{"compound": "ThCoGa", "space_group": "P6̄2m, no. 189", "method": "DFT-r2SCAN", "ω_p [eV]": 3.01, "rms electron group velocity at E_F [×10⁵ m/s]": 3.14, "ρ·λ [×10⁻¹⁶ Ω m²]": 17.8, "lowest Drude plasma frequency [eV]": 2.63, "largest principal value of ω_p [eV]": 3.65, "ρ × λ (best axis) [×10⁻¹⁶ Ω m²]": 12.5}
{"compound": "SnIr₂S₅", "space_group": "P2/m, no. 10", "method": "DFT-HSE06", "calculated electronic band gap [eV]": 1.8}
{"compound": "NaMgSbS₃", "space_group": "P2₁/m, no. 11", "method": "r2SCAN+rVV10 shifted to the HSE06 gap", "n(0)": 2.87, "ion-clamped dielectric constant": 8.22, "index of refraction at 589 nm": 3.33, "double refraction at long wavelengths": 0.203, "birefringence Δn at 589 nm": 0.306, "optical absorption edge at 1 μm⁻¹ (direct transitions only) [eV]": 2.19}
{"compound": "Co₂Mn₃S₈", "space_group": "C2/m, no. 12", "method": "DFT-r2SCAN", "spacing between the uppermost valence band and the next one of like spin [eV]": 0.00}
{"compound": "BaBi(SeO₃)₂Cl", "space_group": "Cmc2₁, no. 36", "method": "DFT-r2SCAN", "frequency of the most intense IR-active phonon [cm^-1]": 613, "highest infrared intensity among the vibrational modes [km/mol]": 1237, "sum of infrared (IR) band intensities [km/mol]": 6906, "highest longitudinal-optic (LO) polar mode frequency [cm^-1]": 826}
{"compound": "CaScSn₆", "space_group": "P4/mmm, no. 123", "method": "DFT-r2SCAN", "width of the hyperbolic region [eV]": 0.00, "average interband dielectric loss factor ε″ over the 800–2500 nm band": 75}
{"compound": "zincblende cadmium telluride", "system": "-1.6% uniaxial strain along [110]", "method": "MS2", "energy difference ΔE with respect to the unstrained lattice [meV/atom]": 0.791, "stress along the uniaxial loading direction (positive for tension) [GPa]": -0.646}
{"compound": "Mg₈ZnN₆", "space_group": "P6₃/mcm, no. 193", "method": "DFT-r2SCAN", "slope of ω(P) for the highest-energy phonon [cm-1/GPa]": 8.0, "γ_i of the highest-frequency mode": 1.43, "minimum mode Grüneisen parameter for frequencies at or above 50 cm-1": -2.8, "incompressibility [GPa]": 120}
{"compound": "C₇H₁₂N₁₂O₄S", "space_group": "P1̄, no. 2", "method": "r2SCAN+rVV10", "hull distance [meV/atom]": 336, "E_coh per atom [eV/atom]": 4.40, "calculated density [g cm⁻³]": 1.72}
{"compound": "(110)-oriented Ti₃CoZn₂ surface", "space_group": "P4/mmm, no. 123", "system": "8.5 Å film", "method": "DFT-r2SCAN", "work function [eV]": 4.3}
{"compound": "CdZnNi₂F₈", "space_group": "Cmmm, no. 65", "method": "r2SCAN+U", "Weiss temperature θ_W [K]": -16}
{"compound": "Ca₂Cu₃Si₂", "space_group": "C2/m, no. 12", "method": "DFT-r2SCAN", "Ca 3d partial density of states at the Fermi level per eV per Ca atom": 0.53, "Cu 3d partial density of states at the Fermi level per eV per Cu atom": 0.097, "Si 3p partial density of states at the Fermi level per eV per Si atom": 0.36}
{"compound": "Ba₃YB₂₄", "space_group": "P4/mmm, no. 123", "method": "DFT-r2SCAN", "abs. cross section per particle volume (small sphere in water, 400–700 nm) [μm²/μm³]": 4.5, "abs. cross section per particle volume (small sphere in water, 700–1350 nm) [μm²/μm³]": 10}
{"compound": "CaZrP₂", "space_group": "R3̄m, no. 166", "method": "DFT-HSE06", "calculated electronic band gap [eV]": 0.0}
{"compound": "YAuGa", "space_group": "Pnma", "method": "DFT-r2SCAN", "average Bader volume of Y [Å³]": 15.6, "average Bader volume of Au [Å³]": 27.9, "average Bader volume of Ga [Å³]": 18.2}
{"compound": "C₃H₆N₁₀O₂", "space_group": "Pc, no. 7", "method": "r2SCAN+rVV10", "N 2p orbital occupancy per atom": 3.3, "centre of gravity of the occupied N 2p states with respect to the top of the valence band [eV]": -4.82}
{"compound": "m-hafnium dioxide", "system": "Va_Hf", "method": "PBE0", "remark": "the host may rearrange around v_Hf(-1); v_Hf(-4) may not be converged", "(−/4−) transition level above the valence band [eV]": 2.47}
{"compound": "UScPo₃", "space_group": "Cmcm, no. 63", "method": "r2SCAN+rVV10", "calculated electronic band gap E_g with SOC included [eV]": 0.00}
{"compound": "SrLaAl", "space_group": "Cmcm, no. 63", "method": "DFT-r2SCAN", "cell volume per atom [Å³ per atom]": 39}
{"compound": "YZrRu₂", "space_group": "P4/mmm, no. 123", "method": "DFT-r2SCAN", "reflectivity at 450 nm [%]": 41, "reflectivity at 550 nm [%]": 45, "reflectivity at 633 nm [%]": 52, "reflectivity at 650 nm [%]": 53}
{"compound": "LiCo₂O₄", "space_group": "P2/m, no. 10", "method": "r2SCAN+U", "average Li vibrational frequency ω_av [cm^-1]": 294, "average Co vibrational frequency ω_av [cm^-1]": 356, "average O vibrational frequency ω_av [cm^-1]": 505}
{"compound": "Y₅CTe₄", "space_group": "I4, no. 79", "method": "r2SCAN+rVV10", "color coordinate L*": 55, "color coordinate a*": -4, "yellowness (b*)": -9, "CIELAB chroma": 10}
{"compound": "TaMnFeGe", "space_group": "F4̄3m, no. 216", "system": "at 300 K", "method": "DFT-r2SCAN", "frequency below which phonons contribute 50% of κ_L [cm^-1]": 99, "frequency below which phonons contribute 90% of κ_L [cm^-1]": 229}
{"compound": "V₂Pd₅Pt₅", "space_group": "C2/m, no. 12", "method": "DFT-r2SCAN", "worst-axis resistivity scaling figure of merit ρ_0 × λ [×10⁻¹⁶ Ω m²]": 22.5}